Simulation summary

[MACE-MPA-0 (machine-learned potential)] Ta₂RuNiSn₂ [I4̄2d]: cell volume per atom = 19 A^3/atom
[r2SCAN meta-GGA] PaCo₃P [I4mm]: phosphorus 3p occupation number per atom = 3.4, centroid of the occupied P 3p PDOS (E_F = 0) = -5.03 eV
[HSE06 hybrid DFT] SrScSb [P4/nmm], neutral Sc-on-Sb antisite, 24-atom cell, from the pure elements (remark: doubtful: it includes the strain energy of another functional's geometry): E_form = 4.7 eV
[r2SCAN meta-GGA] Sr₄AuGa₃ [Pmm2]: ħω_p = 2.82 eV, r.m.s. Fermi speed = 3.45 ×10⁵ m/s, product of resistivity and mean free path = 22.8 ×10⁻¹⁶ Ω m², minimum plasma energy ħω_p = 1.48 eV, maximum plasma frequency = 3.52 eV, ρλ product along the best axis = 15.2 ×10⁻¹⁶ Ω m²
[r2SCAN+U] La2CoMnO6 [P21/c], at 300 K: 50% quantile of the κ_L-weighted phonon frequency distribution for a 100 nm grain size = 68 cm^-1, 90% quantile of the κ_L-weighted phonon frequency distribution for a 100 nm grain size = 268 cm^-1
[MACE-MPA-0 (machine-learned potential)] BaNi₂Si₂N [I4/mmm]: lowest optical phonon frequency at Γ (imaginary shown as negative) = 106.6 cm^-1
[HSE06 hybrid DFT] InGeWO₆ [P4₂nm]: electronic contribution to the dielectric constant = 4.81, index of refraction (n) = 2.19, birefringence = 0.152, optical reflectivity at photon energies below E_g = 0.140, electronic part of the polarisability (α_el) = 13.3 Å³ per formula unit
[r2SCAN+rVV10] amorphous 47.9CaO-19.8Al₂O₃-32.3SiO₂ (mol%) (remark: a learned potential made the glass): amorphous limit of thermal conductivity (Cahill–Pohl) at room temperature = 1.1 W m⁻¹ K⁻¹, high-T Cahill-Watson-Pohl minimum thermal conductivity = 1.3 W m⁻¹ K⁻¹, longitudinal sound speed c_L = 6.15 km/s, shear sound velocity = 3.23 km/s
[HSE06+BSE] H₃SI [R3m]: binding energy of the lowest zero-momentum exciton = 0.539 eV, lowest bright exciton energy = 4.346 eV, n(589 nm) with excitonic effects = 2.353
[DFT (PBEsol)] Ba2MgF6 [I4/mmm], -0.75% biaxial strain in the (001) plane: total (electronic + ionic) dielectric constant = 15
[TM] Au₂Si [Cmcm] (remark: doubtful: it relaxed to a cell whose proportions differ from the given one's by over 8%): calculated band-gap energy = 0.0 eV
[r2SCAN meta-GGA] CsRbAuF6 [Cm]: fluorine 2p occupation number per atom = 5.6, occupied F 2p band center relative to the valence band maximum = -3.16 eV
[r2SCAN meta-GGA] IrF₄ [Fdd2], pressure: 5 GPa: cell volume per atom = 12 A^3/atom
[r2SCAN meta-GGA] Au₂ZnGeSe₄ [I4̄]: maximum zone-centre vibrational frequency of the computational cell = 248.2 cm^-1
[r2SCAN with spin–orbit coupling] MgZn2As2 [P-3m1] (remark: The undoped crystal's own electrons and holes change the coefficient by 10 μV/K or more up to 10¹⁹ per cm³ at 600 K and up to 10²⁰ at 900 K, and the second set's often at heavier doping and lower temperature too. Those values, of which some even have their sign reversed, hang on the gap, and on giving electrons and holes the same relaxation time. r2SCAN usually makes a gap too narrow. HSE06 gives these bands a gap of 0.58 eV): intrinsic conductivity per unit relaxation time (σ/τ) at room temperature = 0.0012 ×10¹⁸ per Ω m s, intrinsic conductivity per unit relaxation time (σ/τ) at T = 600 K = 0.17 ×10¹⁸ per Ω m s, intrinsic conductivity per unit relaxation time (σ/τ) at T = 900 K = 1.2 ×10¹⁸ per Ω m s
[r2SCAN meta-GGA] InTa₂S₆ [P3̄m1]: In 5s PDOS at E_F (states/eV/In atom) = 0.28, In 5p PDOS at E_F (states/eV/In atom) = 0.094, Ta 5d PDOS at E_F (states/eV/Ta atom) = 0.65, S 3p PDOS at E_F (states/eV/S atom) = 0.10
[DFT (PBEsol)] scheelite-type ZrGeO₄, (001) plane strained biaxially by +1.5%, remaining dimensions unchanged: lowest optical phonon frequency at Γ (imaginary shown as negative) = 158.4 cm^-1
[r2SCAN meta-GGA] ZrMo3Fe8 [P3m1]: ħω_p = 2.34 eV, r.m.s. Fermi speed = 2.17 ×10⁵ m/s, product of resistivity and mean free path = 21.2 ×10⁻¹⁶ Ω m², degree of spin polarization of the current = -29 %
[HSE06 hybrid DFT] LiBaScSe₃ [Cmcm]: calculated band-gap energy = 2.0 eV
[DFT (PBEsol)] CrSi₂ [P4/mmm] (remark: not the ground state): E_form = -0.2 eV/atom [experiment: CrSi2 (P6222): formation enthalpy = -23.1 kcal/mol (298 K)]
[r2SCAN meta-GGA] corundum-type Ga₂O₃, 300 K: phonon frequency below which 50% of the heat is carried = 87 cm^-1, phonon frequency below which 90% of the heat is carried = 237 cm^-1
[r2SCAN+U] SrNiO(BO₃) [Pnma]: E_form = -2.3 eV/atom
[r2SCAN+rVV10] Na₃PaPu₃Te₈ [R3̄m]: magnitude of the Pa spin magnetic moment with spin-orbit coupling = 0.92 Bohr magnetons, magnitude of the Pu spin magnetic moment with spin-orbit coupling = 4.79 Bohr magnetons
[r2SCAN meta-GGA] Cu₅TeS₄ [Pm]: ρ = 5.19 g/cm^3, signed distance to the hull of all other phases (positive above) = 12 meV per atom, cohesive energy E_c = 3.60 eV/atom, DOS at E_F = 0.66 per eV per atom
[r2SCAN+rVV10] LaAuSb₂ [P4/nmm]: shortest Au–Sb bond length = 2.84 Å, d_NN(Sb–Sb) = 3.14 Å, shortest La–Sb bond length = 3.27 Å
[PBEsol+DMFT] LiLa₂FeO₆ [R3̄] (remark: not the ground state): largest paramagnetic-state d-shell local moment at long times = 2.822 Bohr magnetons, largest instantaneous d-electron local moment = 3.091 Bohr magnetons
[r2SCAN+rVV10] MgNiGe3As4 [P3m1], no spin: ρ = 5.33 g/cm^3, cohesive energy E_c = 3.42 eV/atom, DOS at E_F = 0.359 per eV per atom
[r2SCAN+rVV10] R3̄ NiTiO₃(0001) with an I4/mmm In(101) overlayer: minimum interfacial distance = 2.25 Å, interfacial dipole shift = -0.20 eV
[r2SCAN+U] VOF₂ [P1]: elastic stiffness constant C24 = 22.8 GPa, elastic stiffness constant C25 = 1.1 GPa, elastic stiffness constant C26 = -0.4 GPa, elastic stiffness constant C34 = -2.3 GPa, elastic stiffness constant C35 = -2.1 GPa, elastic stiffness constant C36 = -2.9 GPa
[r2SCAN+rVV10 with HSE06 band edges] BaCaMgAsP [Cmc2₁], arsenic monovacancy, in the growth environment that most promotes this defect (remark: further charges may be stable): energy of formation for net charge +2 with the electron chemical potential at the VBM = -0.48 eV, energy of formation for net charge +1 with the electron chemical potential at the VBM = 0.01 eV, energy of formation for net charge 0 with the electron chemical potential at the VBM = 1.30 eV
[r2SCAN meta-GGA] BSi₂As [I4̄2d], (100) in-plane biaxial strain of +0.5%: lowest optical phonon frequency at Γ (imaginary shown as negative) = 158.6 cm^-1
[r2SCAN meta-GGA] (101̄4) Pb₃CdRu₄O₁₄ surface [R3̄m]: γ_surf = 1.1 J m⁻²